* monoclinic CsRhMo₂O₈ in No. 12: r2SCAN meta-GGA volume of the unit cell (Z = 2) 441.6 Å³
* rutile (titanium dioxide): DFT (PBEsol) volume of the unit cell (Z = 2) 61.95 Å³, volume per atom 10.33 Å³
* Zr2Cu in I4/mmm: rev-vdW-DF2 volume of the unit cell 114.7 Å³, number of atoms in the cell 6
* orthorhombic KCo₂Te₂ in No. 63: r2SCAN meta-GGA volume of the unit cell (Z = 4) 505.2 Å³
* hexagonal Ca₃Al₄Ga₂ in No. 189: r2SCAN+rVV10 volume of the unit cell 193.6 Å³, number of atoms in the cell 9
* orthorhombic Pd₂InHf in No. 65: r2SCAN meta-GGA volume of the unit cell (Z = 2) 144.9 Å³, volume per atom 18.11 Å³
* trigonal Pb₃Si₃CGe₅ in No. 156: PET-OMat-S (machine-learned potential) volume of the unit cell 299.4 Å³, number of formula units Z 1
* tetragonal Y₆ZnGeN₈ in No. 111: r2SCAN meta-GGA volume of the unit cell (16 atoms) 263.4 Å³
* luzonite Cu₃AsS₄: HSE06+D3 volume of the unit cell 281.6 Å³, number of atoms in the cell 16, volume per atom 17.60 Å³
* monoclinic Sr₂GaSe₄ in No. 14: rev-vdW-DF2 volume of the unit cell (56 atoms) 1563 Å³, volume per atom 27.91 Å³
* Zr2CrRh in P4/mmm: r2SCAN meta-GGA volume of the unit cell (4 atoms) 70.12 Å³
* Bi2TeO6 in Cmce: r2SCAN meta-GGA volume of the unit cell 483.5 Å³, number of formula units Z 4
* ScTi2Mn in Pmmn: r2SCAN meta-GGA volume of the unit cell (16 atoms) 296.8 Å³
* monoclinic Zn₂Sn₂AsBi₃ in No. 5: HSE06 hybrid DFT volume of the unit cell 515.2 Å³, number of atoms in the cell 16, volume per atom 32.20 Å³
* monoclinic Ga₆AlIn₅As₃Sb₉ in No. 8: r2SCAN meta-GGA volume of the unit cell 1431 Å³, number of atoms in the cell 48, volume per atom 29.81 Å³
* orthorhombic Y₂In₃N₅ in No. 63: r2SCAN meta-GGA volume of the unit cell (Z = 4) 627.6 Å³
* hexagonal KZnP in No. 194: r2SCAN meta-GGA volume of the unit cell 144.9 Å³, number of atoms in the cell 6
* hexagonal TiCrP in No. 189: HSE12s volume of the unit cell 111.0 Å³, number of atoms in the cell 9
* NbAs in I41md: r2SCAN meta-GGA volume of the unit cell (Z = 4) 140.8 Å³
* cubic LaFe₄P₁₂ in No. 204: PET-OMat-S (machine-learned potential) volume of the unit cell (34 atoms) 478.1 Å³
* orthorhombic CsTlCu₂Cl₄ in No. 23: HSE06 hybrid DFT volume of the unit cell (16 atoms) 529.0 Å³
* PdIF in Pca21: r2SCAN+rVV10 volume of the unit cell (12 atoms) 248.6 Å³
* monoclinic HgTlGaSnBr₄ in No. 8: r2SCAN meta-GGA volume of the unit cell 520.0 Å³, number of atoms in the cell 16
* InGaPAs in P3m1: r2SCAN meta-GGA volume of the unit cell 96.97 Å³, number of formula units Z 1
* Rb2BaCd2SeS3 in Cm: DFT (PBEsol) volume of the unit cell (18 atoms) 556.4 Å³
* monoclinic Ti₂Se₃ in No. 15: r2SCAN meta-GGA volume of the unit cell 410.8 Å³, number of formula units Z 4, volume per atom 20.54 Å³
* Au2Pt7 in P-31m: rMS-RPBEl volume of the unit cell (Z = 1) 138.6 Å³
* orthorhombic Li₃AgO₄ in No. 47: OFR2 volume of the unit cell 97.22 Å³, number of atoms in the cell 8
* orthorhombic PdPtGe₂ in No. 31: PET-OMAD-S (machine-learned potential) volume of the unit cell 127.9 Å³, number of atoms in the cell 8, volume per atom 15.99 Å³
* monoclinic CeNiAl₃Si in No. 8: PET-OMat-S (machine-learned potential) volume of the unit cell (Z = 4) 411.3 Å³
* orthorhombic ordered Sn₀.₅Si₁.₅GeC in No. 25: DFT (PBEsol) volume of the unit cell (8 atoms) 130.1 Å³
* rhombohedral Al₃PS₆ in No. 148: r2SCAN meta-GGA volume of the unit cell (hexagonal axes, Z = 3) 544.5 Å³, volume per atom 18.15 Å³